- MgCN3H3 (P63/m, #176): r²SCAN+U, scaled to measurement r²SCAN+U emission energy E_em of Mn²⁺ 1.53 eV
- Sr3As2O4F4 (P21/c, #14): r²SCAN+U, scaled to measurement r²SCAN+U emission energy E_em of Mn²⁺ 2.25 eV